BEEF-vdW gives monoclinic Sn$_{2}$HfS$_{4}$Se$_{2}$ [#12] a volume of the unit cell of 476.5 Å³ and a number of atoms in the cell of 18.
r2SCAN-L predicts that trigonal Sn$_{3}$SiO$_{8}$ [#143] has a volume of the unit cell of 256.4 Å³, a number of atoms in the cell of 12 and a volume per atom of 21.36 Å³.
DFT (PBE) gives Cr8PdSi2Sb4 [I-42m] a volume of the unit cell of 457.8 Å³ and a number of atoms in the cell of 30.
r2SCAN+rVV10 predicts that monoclinic AgScBr$_{4}$ [#10] has a volume of the unit cell of 170.3 Å³ and a number of formula units Z of 1.
r2SCAN meta-GGA gives monoclinic YP$_{5}$ (yttrium pentaphosphide) [#11] a volume of the unit cell of 245.5 Å³ and a number of formula units Z of 2.
PET-MAD-S 1.6 (machine-learned potential) predicts that rhombohedral SnPb$_{4}$SSe$_{4}$ [#160] has a volume of the unit cell (hexagonal axes, 30 atoms) of 858.1 Å³.
SevenNet-0 (machine-learned potential) predicts that orthorhombic NiFe$_{2}$Si [#44] has a volume of the unit cell of 88.92 Å³ and a number of formula units Z of 2.
OFR2 gives tetragonal PbZn$_{2}$YMg [#119] a volume of the unit cell (Z = 2) of 210.1 Å³.
DFT (PBEsol) gives Ir2Au5 [C2/m] a volume of the unit cell (Z = 2) of 226.4 Å³ and a volume per atom of 16.17 Å³.
r2SCAN meta-GGA predicts that cubic PbBaGe$_{2}$O$_{6}$ [#225] has a volume of the unit cell (Z = 4) of 468.2 Å³ and a volume per atom of 11.71 Å³.
r2SCAN+rVV10 predicts that Re3SnAs6 [Cmce] has a volume of the unit cell of 1383 Å³, a number of formula units Z of 8 and a volume per atom of 17.29 Å³.
SevenNet-0 (machine-learned potential) gives Tl2SnH5F [I4mm] (remark: doubtful: it relaxed to a cell whose proportions differ from the given one's by over 8%) a volume of the unit cell (18 atoms) of 317.3 Å³.
PBE0 gives antifluorite potassium selenide a volume of the unit cell (Z = 4) of 456.7 Å³.
revPBE+D3 predicts that rocksalt europium sulfide has a volume of the unit cell (Z = 4) of 189.8 Å³ and a volume per atom of 23.73 Å³.
DFT (PBEsol) predicts that L11 NiCu [R-3m] has a volume of the unit cell (hexagonal axes) of 64.51 Å³ and a number of formula units Z of 3.
r2SCAN meta-GGA predicts that monoclinic Sn$_{2}$CaSe$_{4}$F$_{2}$ [#12] has a volume of the unit cell of 486.0 Å³ and a number of formula units Z of 2.
RPBE predicts that tetragonal CoPtB$_{2}$ [#119] has a volume of the unit cell (Z = 4) of 153.2 Å³ and a volume per atom of 9.577 Å³.
GAM gives Pt2Ge2TeS [P21] a volume of the unit cell of 246.4 Å³, a number of formula units Z of 2 and a volume per atom of 20.53 Å³.
r2SCAN+SOC gives hexagonal Zn$_{3}$CuSc$_{3}$Si$_{2}$ [#189] a volume of the unit cell of 145.3 Å³ and a number of formula units Z of 1.
AM05 gives tetragonal In$_{3}$BN$_{2}$P$_{2}$ [#115] a volume of the unit cell (Z = 1) of 132.7 Å³ and a volume per atom of 16.58 Å³.
r2SCAN-L predicts that tetragonal Co$_{2}$NbTi$_{3}$ [#123] has a volume of the unit cell of 86.85 Å³, a number of atoms in the cell of 6 and a volume per atom of 14.47 Å³.
MACE-MPA-0 (machine-learned potential) predicts that rhombohedral Zr$_{7}$HfC$_{4}$As [#160] has a volume of the unit cell (hexagonal axes, 39 atoms) of 699.1 Å³.
SevenNet-l3i5 (machine-learned potential) gives SiGe [Imm2] a volume of the unit cell of 263.3 Å³, a number of formula units Z of 6 and a volume per atom of 21.94 Å³.
vdW-DF-C09 gives monoclinic BaP$_{3}$ [#14] a volume of the unit cell of 389.7 Å³ and a number of atoms in the cell of 16.